DFT results

* CsSbSe₂ [P2₁/c, monoclinic]: SCAN cell volume (16 atoms) 583.5 Å³
* Hf₂Nb₂C₃ [R3̄m, rhombohedral]: r2SCAN volume of the unit cell (hexagonal axes) 277.2 Å³, number of atoms in the cell 21
* rock-salt CeS: PBE unit cell volume (Z = 4) 184.0 Å³
* Mg₂NbAs₃ [Cmc2₁, orthorhombic]: r2SCAN unit cell volume (Z = 4) 569.4 Å³
* Mg₂NbPd₂Au [I4/mmm, tetragonal]: r2SCAN unit cell volume 389.6 Å³, number of formula units Z 4, volume per atom 16.23 Å³
* Ca₄BiSbI₂ [P2/m, monoclinic]: r²SCAN+rVV10 volume of the conventional unit cell 277.0 Å³, number of atoms in the cell 8, volume per atom 34.62 Å³
* ZnGa2Se3Te [P1]: LDA volume of the conventional unit cell 171.5 Å³, number of formula units Z 1
* Mg₃CdZn₄O₈ [P3m1, trigonal]: PBEsol volume of the unit cell 197.5 Å³, number of atoms in the cell 16, volume per atom 12.34 Å³
* Lu2Pd2Pb [P4/mbm]: PET-OMat-S (machine-learned potential) cell volume V (Z = 2) 217.3 Å³
* Ti₂NiAl₃ [R3̄m, rhombohedral]: PBEsol unit-cell volume (hexagonal axes, Z = 3) 262.0 Å³
* Ga2Al2PN3 [Fmm2]: PBE unit cell volume (32 atoms) 422.8 Å³
* rock-salt YN [Fm-3m]: WC volume of the conventional unit cell 115.1 Å³, number of atoms in the cell 8, volume per atom 14.39 Å³
* Cs₂RbAsF₆ [Fm3̄m, cubic]: LAK unit cell volume (Z = 4) 833.8 Å³
* B₂NP [P6̄m2, hexagonal]: rev-vdW-DF2 volume of the conventional unit cell 48.74 Å³, number of formula units Z 1
* LaPtGaSi [Cmcm, orthorhombic]: r2SCAN cell volume 328.9 Å³, number of formula units Z 4
* ZrTaSi2 [Pmmm]: PET-OMAD-S (machine-learned potential) unit cell volume (Z = 1) 65.77 Å³, volume per atom 16.44 Å³
* MgSn [Pm3̄m, cubic]: MACE-MPA-0 (machine-learned potential) unit cell volume (Z = 1) 48.81 Å³
* As [P-3m1]: r²SCAN+rVV10 volume of the conventional unit cell 50.52 Å³, number of atoms in the cell 2
* TeBr₃ [Cm, monoclinic]: r²SCAN+D3(BJ) cell volume V 550.9 Å³, number of formula units Z 4
* Ti₂Si [I4/mcm, tetragonal]: SevenNet-l3i5 (machine-learned potential) conventional cell volume 191.1 Å³, number of formula units Z 4
* hexagonal FeInO3 [P63/mmc]: PBE volume of the conventional unit cell 120.6 Å³, number of atoms in the cell 10, volume per atom 12.06 Å³
* Tl₄Sb [P4/mcc, tetragonal]: r²SCAN+rVV10 unit cell volume (10 atoms) 305.8 Å³
* PbCdSn₂Se₄ [C2/m, monoclinic]: LDA unit-cell volume 402.7 Å³, number of atoms in the cell 16
* La2CoHfO6 [P21/c]: r²SCAN+U unit-cell volume (20 atoms) 265.2 Å³